DFT results

Compound, Symmetry, Theory, Result
orthorhombic Ti4Ir3Cu, Fmmm, DFT-r2SCAN, elastic stiffness C44 92.0 GPa; elastic stiffness C55 77.2 GPa; elastic stiffness C66 101 GPa
tetragonal CuAl2Se4, I-42m, DFT-r2SCAN, elastic stiffness C11 60.5 GPa; elastic stiffness C12 44.3 GPa; elastic stiffness C13 28.9 GPa; elastic stiffness C33 66.8 GPa; elastic stiffness C44 27.6 GPa; elastic stiffness C66 28.3 GPa
B-Nb2O5, C2/c, DFT-r2SCAN, elastic stiffness C44 87.1 GPa; elastic stiffness C55 51.5 GPa; elastic stiffness C66 54.8 GPa; elastic stiffness C15 -29.1 GPa; elastic stiffness C25 -22.3 GPa; elastic stiffness C35 -31.2 GPa
rhombohedral LaNiPdZn, R3m, DFT-r2SCAN, elastic stiffness C11 133 GPa; elastic stiffness C12 66.1 GPa; elastic stiffness C13 62.4 GPa; elastic stiffness C33 122 GPa; elastic stiffness C44 23.5 GPa; elastic stiffness C14 2.7 GPa
monoclinic Sr2PtIn2, C2/m, DFT-r2SCAN, elastic stiffness C46 4.3 GPa
La3Au2Zn2Si4, Immm, DFT-r2SCAN, elastic stiffness C11 136 GPa; elastic stiffness C12 59.3 GPa; elastic stiffness C13 60.2 GPa; elastic stiffness C22 174 GPa; elastic stiffness C23 68.2 GPa; elastic stiffness C33 171 GPa
tetragonal LaFeNiAs2, I-4m2, DFT-r2SCAN, elastic stiffness C11 181 GPa; elastic stiffness C12 59.4 GPa; elastic stiffness C13 75.9 GPa; elastic stiffness C33 97.7 GPa; elastic stiffness C44 43.3 GPa; elastic stiffness C66 44.5 GPa
orthorhombic MgZr3N, Cmcm, DFT-r2SCAN, elastic stiffness C44 79.3 GPa; elastic stiffness C55 73.0 GPa; elastic stiffness C66 58.2 GPa